Simulation summary

| crystal | symmetry | case | functional | remark | result | observed |
|---|---|---|---|---|---|---|
| L12 TiRh3 | - | using the HfRh3 cell parameters | WC | - | DOS near EF (about ±0.2 eV) 1.016 states/eV per atom; mean magnitude of the group velocity on the Fermi surface 3.744 10⁵ m/s | - |
| α-aluminum fluoride | R-3c, no. 167 | - | r2SCAN+rVV10 | - | density ρ 3.36 g/cm^3; ΔE vs. competing phases -3855 meV per atom; cohesive energy 5.50 eV/atom | density = 3.197 g/cm³ (293 K), cohesive energy = 5.35 eV per atom (heats of formation) |
| SnSe | Pmn21 | - | DFT (r2SCAN) | - | density ρ 5.63 g/cm^3; ΔE vs. competing phases 13 meV per atom; cohesive energy 3.34 eV/atom | SnSe (Pnma): cohesive energy = 619 kJ/mol (heats of formation); SnSe (orthorhombic, Pnma): density = 6.179 g/cm³ (300 K) |
| AcBr2Cl | Cmcm | - | DD-r2SCANH with spin-orbit coupling | - | DD-r2SCANH minimum direct gap minus fundamental gap 0.21 eV | - |
| NaAg2YCl6 | R-3 | temperature: 300 | PET-OMAD, anharmonic (SCPH), static frequency at 300 K (on a structure that the potential relaxed and DFT didn't) | - | static frequency of the lowest Γ-point optical phonon at 300 K from SCPH with a machine-learned potential 27 cm-1 | - |
| BiTaBr2F6 | C2, no. 5 | - | HSE06 with spin-orbit coupling | - | HSE06 spin-splitting energy ΔE at the CBM 780 meV; Eg (HSE06+SOC) 3.19 eV; VBM spin splitting (HSE06) 138 meV; HSE06 lowest direct band gap minus fundamental band gap, both including spin–orbit coupling 0.01 eV; HSE06 VBM valley splitting 138 meV | - |
| CrV2N3 | R-3m, no. 166 | - | DFT-PBE | - | net magnetic moment μ 0.00 μB per atom | - |
| HfTa3Te6 | Cm, no. 8 | - | r2SCAN+rVV10 | - | calculated band-gap energy 0.00 eV | - |
| YPtHg | P-62m | - | DFT (r2SCAN) | - | net magnetic moment μ 0.00 μB per atom | - |
| GeSiN2 | R3m | +1% biaxial strain in the (0001) plane | PBE+D3(BJ) | - | lattice strain perpendicular to the (0001) planes -0.046 % | - |
| In2GaP3 | I-4m2, no. 119 | - | PET-OMAD-S (machine-learned potential) | - | bulk modulus B0 69 GPa | - |
| In3AlN4 | R-3m, no. 166 | - | rev-vdW-DF2 | - | conduction-band effective mass 0.10 mₑ | - |
| CuNbS3 | Pnma | - | r2SCAN+rVV10, averaged at 300 K | - | ⟨mh*⟩ 1.13 mₑ | - |
| 3C-BP voltage-blocking layer 6 µm thick with a dopant concentration of 2·10¹⁵ cm⁻³ | - | - | VASP (mBJ) | - | BV 420 V; E(αn = 10⁴ cm⁻¹) 1.00 MV/cm; electron drift velocity vn at electrical breakdown 1.27 10⁷ cm/s | - |
| ZrTi2S6 | C2/m, no. 12 | - | derived from perturbation theory for the dielectric response (r2SCAN) | - | largest principal refractive index 3.92; largest principal Born effective charge of Zr 9.37 e | - |
| Al3PSb2 | I-4m2, no. 119 | - | DFT-PBEsol | - | calculated band-gap energy 0.77 eV | - |
| LiTi2MnF10 | Fdd2, no. 43 | - | PBE+U | - | lattice parameter along the a axis 13.44 Å; unit-cell parameter b 15.31 Å; c-axis lattice parameter 7.750 Å | - |
| TiNb2ON4 | Cmc2_1, no. 36 | - | DFT (r2SCAN) | - | formation enthalpy -1.57 eV/atom | - |
| rock-salt barium selenide | Fm-3m, no. 225 | under uniaxial strain of -1% in the [111] direction | GW (G₀W₀@PBE) | - | calculated band-gap energy 3.03 eV | unstrained BaSe (Fm-3m): band gap = 3.7 eV |
| Ba15Be4O12Te7 | P-3m1, no. 164 | - | hybrid DFT (HSE06) | - | calculated band-gap energy 2.51 eV | - |
| Rb3Pd2PtF9 | P-3m1, no. 164 | - | DFT (r2SCAN) | - | atomic volume 16.1 Å3/atom | - |
| LuAuO2 | P6_3/mmc, no. 194 | - | DD-r2SCANH with spin-orbit coupling | - | calculated band-gap energy 3.82 eV | - |
| AlB2-type zirconium diboride | - | biaxially strained by -0.5% in the (10-10) plane | DFT (r2SCAN) | - | DOS near EF (about ±0.2 eV) 0.099 states/eV per atom; strain energy Es 0.976 meV per atom; ⟨σ∥⟩ (tension positive) -3.076 GPa | - |
| NaReN2 | P-6m2 | - | DFT (r2SCAN) | - | density ρ 9.39 g/cm^3; cohesive energy 5.03 eV/atom | - |
| calcium selenate (CaSeO4) | I4_1/a, no. 88 | - | DD-r2SCANH with spin-orbit coupling | - | calculated band-gap energy 7.70 eV | - |
| delafossite CuRhO2 | R-3m | interstitial H | the study of a defect (r2SCAN, against HSE06's band edges) | - | mid-gap defect formation energy in the most favourable chemical-potential limit 1.59 eV; formation energy of H_i⁺ at the VBM 0.94 eV | - |
| BiI2Br | C2/m, no. 12 | - | hybrid DFT (HSE06) | - | calculated lowest direct bandgap 2.21 eV | - |
| NaLiTe | P4/nmm, no. 129 | carriers: electrons | full matrix elements in PBEsol, on HSE06's bands | - | μn computed using full matrix elements 49 cm² V⁻¹ s⁻¹ | - |
| TiCoCuAl | P4mm | - | DFT-PBEsol | without LO-TO splitting | ω_max(Γ) 324 cm-1 | - |
| PtAl | P6_3/mmc, no. 194 | - | DFT (r2SCAN) | - | net magnetic moment μ 0.00 μB per atom | - |
| La2MgO4 | P4_2/ncm, no. 138 | - | DFT (r2SCAN) | - | net magnetic moment μ 0.00 μB per atom | - |
| Sr3Rh2S7 | I4/mmm | - | PET-OMat-S (machine-learned potential) | without LO-TO splitting | ω_max(Γ) 358 cm-1 | - |